Calculated properties

r²SCAN run on Ba5Ag2 (C2/c) finished: energy above hull = 4 meV/atom, cohesive energy = 2.42 eV/atom, states at Fermi level = 1.01 per eV per atom, unenhanced Sommerfeld coefficient = 16.59 mJ/(mol K²), density = 4.45 g/cm³